First-principles data

K2MgRh2O6 [R-3] | DFT-r2SCAN | energy above the convex hull 48 meV/atom | energy of cohesion 4.35 eV/atom | density of states at the Fermi level 0.41 per eV per atom | Sommerfeld constant without mass enhancement 10.7 mJ/(mol K²) | volumetric mass density 4.53 g/cm³
Mo3MnAl2C2 [P3m1] | DFT-r2SCAN | energy above the convex hull 65 meV/atom | energy of cohesion 5.49 eV/atom | density of states at the Fermi level 0.46 per eV per atom | Sommerfeld constant without mass enhancement 8.56 mJ/(mol K²) | volumetric mass density 6.84 g/cm³
SrVNiAs2 [I-4m2] | DFT-r2SCAN | energy above the convex hull 0.0 meV/atom | energy of cohesion 4.22 eV/atom | density of states at the Fermi level 0.38 per eV per atom | Sommerfeld constant without mass enhancement 4.50 mJ/(mol K²) | volumetric mass density 5.83 g/cm³
La9Mg5Ni4 [P4/mmm] | DFT-r2SCAN | energy above the convex hull 28 meV/atom | energy of cohesion 3.65 eV/atom | density of states at the Fermi level 0.84 per eV per atom | Sommerfeld constant without mass enhancement 35.5 mJ/(mol K²) | volumetric mass density 5.36 g/cm³
Ca3Zn2P4 [C2/m] | DFT-r2SCAN | energy above the convex hull 27 meV/atom | energy of cohesion 3.54 eV/atom | density of states at the Fermi level 0.06 per eV per atom | Sommerfeld constant without mass enhancement 1.35 mJ/(mol K²) | volumetric mass density 3.41 g/cm³
KFeCrS3 [P2_1/m] | DFT-r2SCAN | energy above the convex hull 12 meV/atom | energy of cohesion 4.03 eV/atom | density of states at the Fermi level 0.14 per eV per atom | Sommerfeld constant without mass enhancement 2.04 mJ/(mol K²) | volumetric mass density 3.23 g/cm³
SrAg2In2 [C2/m] | DFT-r2SCAN | energy above the convex hull 47 meV/atom | energy of cohesion 2.79 eV/atom | density of states at the Fermi level 0.36 per eV per atom | Sommerfeld constant without mass enhancement 4.25 mJ/(mol K²) | volumetric mass density 6.84 g/cm³
PdAg2Au9 [P4/mmm] | DFT-r2SCAN | energy above the convex hull 0.0 meV/atom | energy of cohesion 3.46 eV/atom | density of states at the Fermi level 0.24 per eV per atom | Sommerfeld constant without mass enhancement 6.7 mJ/(mol K²) | volumetric mass density 16.82 g/cm³ | spin-orbit-corrected formation energy per atom -0.073 eV/atom
TiVSnC [P-3m1] | DFT-r2SCAN | energy above the convex hull 22 meV/atom | energy of cohesion 5.65 eV/atom | density of states at the Fermi level 0.46 per eV per atom | Sommerfeld constant without mass enhancement 4.36 mJ/(mol K²) | volumetric mass density 6.73 g/cm³ | spin-orbit-corrected formation energy per atom -0.593 eV/atom
DyNiP [P6_3/mmc] | DFT-r2SCAN | energy above the convex hull 0.0 meV/atom | density of states at the Fermi level 0.46 per eV per atom | Sommerfeld constant without mass enhancement 3.27 mJ/(mol K²) | volumetric mass density 8.36 g/cm³
MnCo4Ni4 [I4/mmm] | DFT-r2SCAN | energy above the convex hull 77 meV/atom | energy of cohesion 4.55 eV/atom | density of states at the Fermi level 0.82 per eV per atom | Sommerfeld constant without mass enhancement 17.37 mJ/(mol K²) | volumetric mass density 8.85 g/cm³
CeRhIrGe2 [P4/nmm] | DFT-r2SCAN | energy above the convex hull 0.0 meV/atom | energy of cohesion 5.76 eV/atom | density of states at the Fermi level 0.66 per eV per atom | Sommerfeld constant without mass enhancement 7.75 mJ/(mol K²) | volumetric mass density 10.55 g/cm³ | spin-orbit-corrected formation energy per atom -0.902 eV/atom
SrPd2Au3 [P6/mmm] | DFT-r2SCAN | energy above the convex hull 0.0 meV/atom | energy of cohesion 3.92 eV/atom | density of states at the Fermi level 0.26 per eV per atom | Sommerfeld constant without mass enhancement 3.72 mJ/(mol K²) | volumetric mass density 12.26 g/cm³ | spin-orbit-corrected formation energy per atom -0.553 eV/atom
YCuAl [P-62m] | DFT-r2SCAN | energy above the convex hull 0.0 meV/atom | energy of cohesion 4.35 eV/atom | density of states at the Fermi level 0.60 per eV per atom | Sommerfeld constant without mass enhancement 4.23 mJ/(mol K²) | volumetric mass density 5.22 g/cm³
Mg2Pd6P [Immm] | DFT-r2SCAN | energy above the convex hull 23 meV/atom | energy of cohesion 4.10 eV/atom | density of states at the Fermi level 0.44 per eV per atom | Sommerfeld constant without mass enhancement 9.36 mJ/(mol K²) | volumetric mass density 8.30 g/cm³
trinickel boride (Ni3B) [Pnma] | DFT-r2SCAN | energy above the convex hull 0.0 meV/atom | energy of cohesion 5.28 eV/atom | density of states at the Fermi level 0.65 per eV per atom | Sommerfeld constant without mass enhancement 6.12 mJ/(mol K²) | volumetric mass density 8.48 g/cm³; vs experimental value: Sommerfeld coefficient 11.2 mJ/(mol K²) (single crystal), density 8.17 g/cm³ (298 K)
Sr2Ir3As4 [Fmmm] | DFT-r2SCAN | energy above the convex hull 82 meV/atom | energy of cohesion 4.76 eV/atom | density of states at the Fermi level 0.58 per eV per atom | Sommerfeld constant without mass enhancement 12.24 mJ/(mol K²) | volumetric mass density 9.05 g/cm³ | spin-orbit-corrected formation energy per atom -0.695 eV/atom
Ta2IrS6 [C2/m] | r²SCAN+rVV10 | energy above the convex hull 93 meV/atom | energy of cohesion 5.67 eV/atom | density of states at the Fermi level 0.24 per eV per atom | Sommerfeld constant without mass enhancement 5.13 mJ/(mol K²) | volumetric mass density 7.18 g/cm³ | spin-orbit-corrected formation energy per atom -0.922 eV/atom
La2Rh4IrSb3 [P-4m2] | DFT-r2SCAN | energy above the convex hull 71 meV/atom | energy of cohesion 5.21 eV/atom | density of states at the Fermi level 0.82 per eV per atom | Sommerfeld constant without mass enhancement 19.3 mJ/(mol K²) | volumetric mass density 9.84 g/cm³ | spin-orbit-corrected formation energy per atom -0.777 eV/atom
Sr2Ir3Sn [R-3m] | DFT-r2SCAN | energy above the convex hull 110 meV/atom | energy of cohesion 5.08 eV/atom | density of states at the Fermi level 0.61 per eV per atom | Sommerfeld constant without mass enhancement 8.58 mJ/(mol K²) | volumetric mass density 11.77 g/cm³ | spin-orbit-corrected formation energy per atom -0.365 eV/atom
Y3Ir2Ga9 [Immm] | DFT-r2SCAN | energy above the convex hull 64 meV/atom | energy of cohesion 4.42 eV/atom | density of states at the Fermi level 0.25 per eV per atom | Sommerfeld constant without mass enhancement 8.1 mJ/(mol K²) | volumetric mass density 8.61 g/cm³ | spin-orbit-corrected formation energy per atom -0.688 eV/atom
Ba2Sr3Zn4 [P2_1/c] | DFT-r2SCAN | energy above the convex hull 40 meV/atom | energy of cohesion 1.85 eV/atom | density of states at the Fermi level 0.84 per eV per atom | Sommerfeld constant without mass enhancement 17.82 mJ/(mol K²) | volumetric mass density 4.05 g/cm³
YScNiRu [P4mm] | DFT-r2SCAN | energy above the convex hull 27 meV/atom | energy of cohesion 5.22 eV/atom | density of states at the Fermi level 0.36 per eV per atom | Sommerfeld constant without mass enhancement 3.40 mJ/(mol K²) | volumetric mass density 6.91 g/cm³
Rb2CdNpO6 [Fm-3m] | DFT-r2SCAN | energy above the convex hull 105 meV/atom | energy of cohesion 4.44 eV/atom | density of states at the Fermi level 0.46 per eV per atom | Sommerfeld constant without mass enhancement 10.8 mJ/(mol K²) | volumetric mass density 6.55 g/cm³ | spin-orbit-corrected formation energy per atom -2.106 eV/atom